Calculated properties

[DFT-r2SCAN] barium magnesium fluoride Ba₂Mg₃F₁₀ in C2/m: elastic constant C46 = 3.1 GPa
[DFT-r2SCAN] intermetallic Sc₂Zr₃Ru₂ in C2/m: elastic constant C11 = 125 GPa, elastic constant C12 = 83.9 GPa, elastic constant C13 = 86.9 GPa, elastic constant C22 = 128 GPa, elastic constant C23 = 84.4 GPa, elastic constant C33 = 147 GPa
[DFT-r2SCAN] Na10YbSn12 in I-43m: elastic constant C11 = 34.7 GPa, elastic constant C12 = 18.4 GPa, elastic constant C44 = 16.3 GPa
[DFT-r2SCAN] uranium ruthenium boride URuB₄ in Cmmm: elastic constant C11 = 539 GPa, elastic constant C12 = 84.4 GPa, elastic constant C13 = 114 GPa, elastic constant C22 = 523 GPa, elastic constant C23 = 138 GPa, elastic constant C33 = 407 GPa